Calculated properties

Formula  Space group  Theory  Result  expt.
sphalerite zinc(II) selenide  -  r2SCAN+rVV10  mass per unit volume 5.33 g/cm³; energy above the convex hull of competing phases -494 meV per atom  density = 5.26 g/cm³ (300 K)
Rb3Mn4F12  P4/mmm  r2SCAN+U  mass per unit volume 4.09 g/cm³; energy above the convex hull of competing phases 14 meV per atom; density of states at the Fermi level 0.16 per eV per atom  -
SiH3F3·H2O  P21  r2SCAN  mass per unit volume 1.61 g/cm³; energy above the convex hull of competing phases 191 meV per atom; cohesive energy (E_coh) 3.65 eV/atom  -
PSBr  Pbcm  rev-vdW-DF2  mass per unit volume 2.60 g/cm³  -
Ba3SbI3  I4132  r2SCAN+rVV10  mass per unit volume 4.44 g/cm³; cohesive energy (E_coh) 3.81 eV/atom  -
Li2ZnSnSe4  Pc  r2SCAN  mass per unit volume 4.29 g/cm³; energy above the convex hull of competing phases -16 meV per atom; cohesive energy (E_coh) 3.20 eV/atom  density = 4.362 g/cm³ (monoclinic, calculated from X-ray cell)
La3Po4  I-43d  r2SCAN  mass per unit volume 8.42 g/cm³; energy above the convex hull of competing phases 20 meV per atom; cohesive energy (E_coh) 4.46 eV/atom; density of states at the Fermi level 1.07 per eV per atom  -
Ti5Sn  P-62m  r2SCAN  mass per unit volume 5.55 g/cm³; cohesive energy (E_coh) 4.60 eV/atom; density of states at the Fermi level 1.00 per eV per atom  -
NaCl-type holmium bismuthide  -  r2SCAN+rVV10  mass per unit volume 10.19 g/cm³; energy above the convex hull of competing phases -274 meV per atom; density of states at the Fermi level 0.12 per eV per atom  -
Zr2Ru6B  Fm-3m  r2SCAN  mass per unit volume 10.28 g/cm³; cohesive energy (E_coh) 6.54 eV/atom; density of states at the Fermi level 0.98 per eV per atom  -
MnCoIrGe  P4/nmm  r2SCAN  mass per unit volume 12.28 g/cm³; energy above the convex hull of competing phases 7 meV per atom; cohesive energy (E_coh) 5.08 eV/atom; density of states at the Fermi level 0.19 per eV per atom  -
Hf2Zr  P-62m  r2SCAN  mass per unit volume 10.91 g/cm³; cohesive energy (E_coh) 6.13 eV/atom; density of states at the Fermi level 0.66 per eV per atom  -
Zr3Ir5B2  P4/mbm  PBE  mass per unit volume 14.08 g/cm³; energy above the convex hull of competing phases 102 meV per atom; cohesive energy (E_coh) 7.55 eV/atom; density of states at the Fermi level 0.41 per eV per atom  -
Li5CuO3  Immm  r2SCAN  mass per unit volume 2.86 g/cm³; energy above the convex hull of competing phases 81 meV per atom; cohesive energy (E_coh) 3.93 eV/atom  -
CaYMg2  Fm-3m  r2SCAN  mass per unit volume 2.52 g/cm³; energy above the convex hull of competing phases 30 meV per atom; cohesive energy (E_coh) 2.48 eV/atom; density of states at the Fermi level 0.76 per eV per atom  -
Sr2CoMnO5  Pmc21  r2SCAN  mass per unit volume 5.18 g/cm³; energy above the convex hull of competing phases 42 meV per atom; cohesive energy (E_coh) 5.24 eV/atom  -
MnCr2Cl6  P42/mmc  r2SCAN+U  mass per unit volume 2.32 g/cm³; energy above the convex hull of competing phases 173 meV per atom  -
CaBeC  P42/mmc  r2SCAN+rVV10  mass per unit volume 2.31 g/cm³; energy above the convex hull of competing phases 218 meV per atom; cohesive energy (E_coh) 4.62 eV/atom; density of states at the Fermi level 0.20 per eV per atom  -
He2NiO2  R-3m  r2SCAN+rVV10  mass per unit volume 2.62 g/cm³; energy above the convex hull of competing phases 26 meV per atom; cohesive energy (E_coh) 2.66 eV/atom  -
RbCa2H5  I4/mcm  r2SCAN  mass per unit volume 2.09 g/cm³; cohesive energy (E_coh) 2.60 eV/atom  -
Au3ScCl6  P312  r2SCAN+rVV10  mass per unit volume 5.95 g/cm³; energy above the convex hull of competing phases 40 meV per atom; cohesive energy (E_coh) 3.51 eV/atom  -
LiBaNiGe  P21/m  PBE  mass per unit volume 4.89 g/cm³; energy above the convex hull of competing phases 15 meV per atom; cohesive energy (E_coh) 3.37 eV/atom; density of states at the Fermi level 0.63 per eV per atom  -
Ca2AsF  I-42d  r2SCAN  mass per unit volume 3.29 g/cm³; cohesive energy (E_coh) 4.18 eV/atom  -
Li3V2O5  P-1  r2SCAN+U  mass per unit volume 3.87 g/cm³; energy above the convex hull of competing phases 25 meV per atom  -
CoAlSi  Pnma  r2SCAN  mass per unit volume 4.82 g/cm³; energy above the convex hull of competing phases 38 meV per atom; cohesive energy (E_coh) 4.72 eV/atom; density of states at the Fermi level 0.14 per eV per atom  -
NaBaLaCl6  P3  r2SCAN+rVV10  mass per unit volume 3.68 g/cm³; energy above the convex hull of competing phases -3 meV per atom; cohesive energy (E_coh) 4.48 eV/atom  -
FeNbV2O8  P2/m  r2SCAN+U  mass per unit volume 4.96 g/cm³; energy above the convex hull of competing phases 25 meV per atom  -
SrNi2Pt3  P6/mmm  r2SCAN  mass per unit volume 12.93 g/cm³; energy above the convex hull of competing phases 23 meV per atom; cohesive energy (E_coh) 5.20 eV/atom; density of states at the Fermi level 0.59 per eV per atom  -
BaBi2F8  P1  PBE  mass per unit volume 6.68 g/cm³; energy above the convex hull of competing phases 26 meV per atom; cohesive energy (E_coh) 4.29 eV/atom  -
EuSi2  P6/mmm  r2SCAN  mass per unit volume 5.65 g/cm³; energy above the convex hull of competing phases 42 meV per atom; cohesive energy (E_coh) 4.37 eV/atom; density of states at the Fermi level 0.49 per eV per atom  EuSi2 (tetragonal, I41/amd): density = 5.46 g/cm³
CrCo  P4/mmm  PBE  mass per unit volume 8.48 g/cm³; energy above the convex hull of competing phases 38 meV per atom; cohesive energy (E_coh) 4.53 eV/atom; density of states at the Fermi level 0.74 per eV per atom  -
NiFe5O8  Cm  r2SCAN+U  mass per unit volume 5.09 g/cm³; energy above the convex hull of competing phases 68 meV per atom  -